Calculated properties

* ScNb2O6(010) surface (#14), t_film = 4.8 Å: HSE06 (remark: doubtful: the k-points may have missed a band edge, or a crossing of bands) surface ionization potential 3.96 eV
* Er2Be2GeO7 (#113), temp. 600 K: r2SCAN lattice thermal conductivity 2.5 W/mK, monoisotopic lattice thermal conductivity 2.5 W/mK, κph with boundary scattering for 100 nm grains 2.0 W/mK, thermal diffusivity α (lattice only) 0.72 mm²/s, constant-volume heat capacity 3.45 MJ/(m³ K), anharmonic phonon linewidth as a percentage of phonon frequency (weighted by heat capacity) 5.2
* InGeNbO6 (#102): r2SCAN K/μ 2.19, compressional wave velocity 7.55 km/s, shear wave velocity 4.02 km/s, average sound velocity 4.50 km/s, Debye temperature θD 597 K, minimum lattice thermal conductivity 1.7 W/mK
* CrTaO4 (chromium(III) tantalate) (#13): r2SCAN+U electron effective mass along an axis tilted 19 degrees from [10−1] 1.2 m0, electron effective mass along the b axis 1.9 m0, electron effective mass along an axis tilted 24 degrees from [101] 3.2 m0
* BaGeTeO6 (#188), N on the O site (N_{O}): r2SCAN with HSE06 band edges zero-phonon line for hole capture in charge state -1 2.91 eV, lattice relaxation energy for hole capture by the -1 charge state 1.15 eV, mean phonon energy Eph for capture of a hole by the -1 charge state 59 meV, lower bound on the Huang–Rhys factor S for hole capture in charge state -1 19.3, classical hole capture barrier (q = -1) 0.68 eV, luminescence peak if a centre of charge -1 captures a hole radiatively 1.76 eV
* Zn3BeS4(110) surface (#215), top layer S, then 2 Zn, from the bulk band edges: r2SCAN surface electron affinity 2.97 eV
* ScZr2NiCu2Al3 (#38): r2SCAN DOS at the Fermi level 0.58 per eV per atom
* C14H14N4O4 (#2), P = 0.5 GPa: r2SCAN+D3(BJ) calculated lowest direct bandgap 1.931 eV
* AsSeCl (#156): r2SCAN+rVV10 shifted to the HSE06 gap calculated absorption onset relative to the band gap 0.13 eV, energy at which direct absorption first reaches 10 per micrometre 2.32 eV, direct optical absorption coefficient α at λ = 589 nm 3.4 per μm, theoretical maximum power conversion efficiency of a 0.5 μm thick solar cell from direct absorption 24.2 %
* SrSe (100) on top of InGaAs2 (100) [zincblende (110)]: r2SCAN+rVV10 interface separation energy 0.39 J m⁻², shortest film–substrate distance 2.80 Å, interfacial dipole energy -1.11 eV
* Rb2YUS4 (#10): HSE06 calculated Eg (direct) 0.69 eV
* La2FeAgC (#123): r2SCAN CIELAB lightness L* 76, a* -3, b* (CIELAB color) 1, CIELAB chroma C* 4
* LiTcO4·3H2O (P63mc): r2SCAN+rVV10 and r2SCAN C11 72.2 GPa, C12 28.1 GPa, C13 11.2 GPa, C33 34.1 GPa, C44 13.3 GPa
* Ca3Ge0.905Sn0.095O (#221), random mixed crystal: r2SCAN mean nearest-neighbour Ca–Ge distance 3.33 Å, mean nearest-neighbour Ca–Sn distance 3.37 Å
* Ta3NbMn2 (#123): r2SCAN reflectivity for light of wavelength 450 nm 56 %, reflectivity for light of wavelength 550 nm 57 %, reflectivity for light of wavelength 633 nm 57 %, reflectivity for light of wavelength 650 nm 58 %
* Mg2GeO4 (Pnma), Mg 2p3/2 core level: HSE06 VBM-referenced binding energy (BE) 46.74 eV